Computed values

Calculations on Zn3NiO4 (space group Cm) with r2SCAN+U yield a crystallographic density D_x of 5.65 g/cm3.
Calculations on Pd3Pb2S2 (space group R-3m) with DFT-PBEsol yield a crystallographic density D_x of 9.412 g/cm3, an avg. NN distance r_NN of 2.504 Å, a unit-cell edge length a of 5.951 Å, a length of lattice vector c of 13.77 Å and a mean distance between the palladium site and the 2 closest atoms of 2.338 Å. Experiment gives Pd3Pb2S2 (laflammeite, monoclinic) a density of 9.41 g/cm³ (natural mineral, calculated from X-ray cell).
With DFT-PBEsol, we obtain for CdZnTe2 (space group P-4m2) a crystallographic density D_x of 5.803 g/cm3, an avg. NN distance r_NN of 2.685 Å, a unit-cell edge length a of 4.428 Å, a length of lattice vector c of 6.319 Å and a mean distance between the cadmium site and the 4 closest atoms of 2.796 Å.
Calculations on NaIn3Bi (space group P4mm) with r2SCAN+rVV10 yield a crystallographic density D_x of 7.20 g/cm3, an energy of cohesion of 2.47 eV atom⁻¹ and a DOS(E_F) of 0.39 per eV per atom.
Calculations on CsFeO2 (space group Ima2) with r2SCAN+U+rVV10 yield a crystallographic density D_x of 5.02 g/cm3.
Calculations on LiGaO2 (lithium gallium oxide) (space group I4_1/amd) with DFT-PBE yield a crystallographic density D_x of 4.98 g/cm3, an energy relative to competing phases of 96 meV/atom and an energy of cohesion of 4.54 eV atom⁻¹. Experiment gives LiGaO2 (orthorhombic, class 2mm, Pna21) a density of 4.19 g/cm³.
With DFT-r2SCAN, we obtain for Cu3MgScS4 (space group P-43m) a crystallographic density D_x of 3.73 g/cm3, an energy relative to competing phases of 118 meV/atom and an energy of cohesion of 4.24 eV atom⁻¹.
Calculations on RbNiO2 (space group I-42d) with r2SCAN+U yield a crystallographic density D_x of 4.56 g/cm3 and an energy relative to competing phases of 57 meV/atom.
With DFT-r2SCAN, we obtain for rocksaline MgMoN2 a crystallographic density D_x of 6.38 g/cm3, an energy relative to competing phases of -217 meV/atom and an energy of cohesion of 5.30 eV atom⁻¹.
With r2SCAN+rVV10, we obtain for KCdAs (space group P4/nmm) a crystallographic density D_x of 4.65 g/cm3, an energy relative to competing phases of -116 meV/atom and an energy of cohesion of 2.33 eV atom⁻¹.
With DFT-r2SCAN, we obtain for LiIr (space group R3m) a crystallographic density D_x of 12.48 g/cm3, an energy relative to competing phases of 25 meV/atom, an energy of cohesion of 4.61 eV atom⁻¹ and a DOS(E_F) of 0.60 per eV per atom.
Calculations on ThIr2Si2 (space group I4/mmm) with DFT-PBEsol yield a crystallographic density D_x of 13.27 g/cm3 and a DOS(E_F) of 0.37 per eV per atom.